Computed values

compound & symmetry & method & result \\
\hline
ZrBeSi & P63/mmc & DFT-r2SCAN & cell volume 87.18 Å³; number of formula units Z 2 \\
Sb$_{4}$AlN$_{5}$ & I$\bar{4}$m2, No. 119 & r²SCAN+D3(BJ)-ATM+SOC & volume of the conventional unit cell (Z = 2) 332.0 Å³ \\
BaAg2ZnSi & Imm2 & r²SCAN+SOC & volume of the unit cell (Z = 2) 226.0 Å³ \\
Ta$_{2}$Ru & Fmmm, No. 69 & OFR2 & conventional cell volume 195.5 Å³; number of atoms in the cell 12; volume per atom 16.29 Å³ \\
RbMgRhCl$_{6}$ & P312, No. 149 & r²SCAN+rVV10 & unit cell volume 247.5 Å³; number of formula units Z 1 \\
PtB & P6$_{3}$/mmc, No. 194 & DFT-PBE & unit-cell volume (4 atoms) 44.60 Å³ \\
TiNb5Sb2 & P-4m2 & SG4 & conventional cell volume (8 atoms) 142.5 Å³; volume per atom 17.81 Å³ \\
ordered Cd$_{0.25}$Hg$_{0.25}$Zn$_{0.5}$S & Pm, No. 6 & SevenNet-l3i5+D3(BJ) (machine-learned potential) & unit cell volume (8 atoms) 178.5 Å³ \\